DFT results

According to PBEsol, Y4Co4InGa (C2) has a volume of the unit cell (20 atoms) of 368.2 Å³.
According to PBEsol, La3Co3Bi (P63/m) has a cell volume (14 atoms) of 331.2 Å³.
At the rVV10 level, Bi8Se3Te (P3m1) shows a unit cell volume of 403.3 Å³ and a number of formula units Z of 1.
According to r2SCAN, TiCr2NbO8 (Cmmm) has a cell volume of 248.7 Å³ and a number of formula units Z of 2.
According to PBEsol, RaCuTeF (P4/nmm) has a volume of the unit cell (8 atoms) of 187.0 Å³ and a volume per atom of 23.38 Å³.
According to r2SCAN, Ca2MgSiF2 (P63/mmc) has a conventional cell volume of 230.5 Å³ and a number of formula units Z of 2.
At the r2SCAN level, Ba4N2Se (Cmcm) shows a conventional cell volume (Z = 4) of 803.7 Å³.
At the PBE+D3(BJ) level, Cd2SeTe (R3m) shows a unit cell volume (hexagonal axes) of 374.9 Å³ and a number of formula units Z of 3.
According to MS0, AgI3 (R-3m) has a unit cell volume (hexagonal axes) of 476.2 Å³ and a number of atoms in the cell of 12.
According to rev-vdW-DF2, Re3B (Cmcm) has a unit cell volume of 198.6 Å³, a number of atoms in the cell of 16 and a volume per atom of 12.41 Å³.
According to PBEsol, Hg3Mn3Se2Te4 (P3m1) has a unit-cell volume of 367.6 Å³ and a number of formula units Z of 1.
At the r2SCAN level, SrPdS (Cmcm) shows a volume of the unit cell of 269.5 Å³, a number of formula units Z of 4 and a volume per atom of 22.46 Å³.